HSE run on cubic Cu2Se (space group Pn-3m, cubic) finished: computed energy gap = 3.0 eV [experiment: Cu2Se (phase not stated): band gap 1.2 eV (298 K, direct)]
r²SCAN run on hexagonal Li2PdPt (space group P-6m2, hexagonal) finished: computed energy gap = 0.0 eV
r2SCAN+rVV10 run on tetragonal Li6ZnO4 (space group P42/nmc, tetragonal) finished: computed energy gap = 4.3 eV
optB88-vdW run on rhombohedral Ga4AlPAs4 (space group R3m, rhombohedral), +2% biaxial strain in the (0001) plane finished: computed energy gap = 0.5 eV